First-principles data

Compound & Symmetry & Theory & Result \\
\hline
Cr$_{2}$RhTe$_{4}$ & Fdd2, no. 43 & DFT (r2SCAN) & net magnetic moment μ 1.00 Bohr magnetons per atom \\
K4PbF6 & R-3c & DFT (r2SCAN) & B/G ratio 3.37; longitudinal elastic wave velocity (v$_{l}$) 3.11 km s⁻¹; transverse elastic wave velocity v$_{t}$ 1.43 km s⁻¹; average sound speed v$_{avg}$ 1.61 km s⁻¹; Debye characteristic temperature 179 K; glass limit of κ$_{lat}$ 0.46 W m-1 K-1 \\
LaNbSi & P4/nmm, no. 129 & r2SCAN, from the optical spectrum & plasma frequency of the conduction electrons 2.90 eV \\
Al8Ta6O27F & P1 & DFT (r2SCAN) & saturation magnetization 0.027 T \\